* monoclinic Zn₂GeSiN₄ in P2₁, (101̄) slab, terminated by N (out of ZnN) over Zn (out of ZnN) and Zn, from the bulk band edges: DFT-HSE06 surface electron affinity χ 2.89 eV
* stishovite (SiO2) in P42/mnm, (101) surface, 9.0 Å film: r2SCAN+D3(BJ) surface electron affinity χ 2.33 eV [lab value: SiO2 (phase not stated): surface electron affinity = 0.9 eV]
* orthorhombic Cs₂CrO₄ (caesium chromate) in Pnma, (101) slab, terminated by O over O, from the bulk band edges: DFT-r2SCAN surface electron affinity χ 3.11 eV
* monoclinic ZnBe₂Se₃ in Cc, (331̄) slab, terminated by ZnBe₂Se₂ over Se, from the bulk band edges: DFT-r2SCAN surface electron affinity χ 2.96 eV
* cubic NaH (sodium hydride) in Fm3̄m, (210) slab, terminated by half a plane of NaH over NaH, from the bulk band edges: DFT-r2SCAN surface electron affinity χ 0.24 eV
* orthorhombic CaFe₃O₅ in Cmcm, (130) slab, terminated by CaO over 2 O, from the bulk band edges: r2SCAN+U surface electron affinity χ 2.48 eV
* rhombohedral Pb₄SnS₅ in R3̄m, (112̄0) slab, 8.3 Å film: DFT-PBEsol surface electron affinity χ 3.39 eV
* monoclinic Sr₂YbTaO₆ in P2₁/c, (001) slab, terminated by 2 O over YbTa, from the bulk band edges: DFT-r2SCAN surface electron affinity χ 4.31 eV
* BaP4Te2 in Pnma, (101) surface, ending in half a plane of Te over Ba, from the bulk band edges: r2SCAN+rVV10 surface electron affinity χ 3.37 eV
* orthorhombic HfPTe in Immm, (100) slab, 10.8 Å film: HSEsol surface electron affinity χ 4.43 eV
* rhombohedral LuCuO₂ in R3̄m, (112̄0) slab, terminated by LuCuO₂ over LuCuO₂, from the bulk band edges: DFT-HSE06 surface electron affinity χ 0.97 eV
* trigonal YF₃ (yttrium trifluoride) in P3̄c1, (0001) slab, 3.5 Å film: r2SCAN+SOC surface electron affinity χ 1.76 eV